First-principles data

We ran rev-vdW-DF2 on NbFe4Pd (F-43m) and found that its V/N is 12.5 Å³/atom.
We ran r²SCAN+rVV10 with HSE06 band edges on a HfSSe/HfNBr van der Waals heterostructure (remark: this method failed a lab check: barrier for holes) and found that its valence band step from HfSSe to HfNBr is -0.784 eV.
When Sc3Zn3Ga (Imm2) is calculated with DFT (r2SCAN), the D(EF) is 0.59 per eV per atom.
When triclinic CsRb2CrF6 (P-1) is calculated with r²SCAN+U, the magnetic moment per atom is 0.30 Bohr magnetons per atom.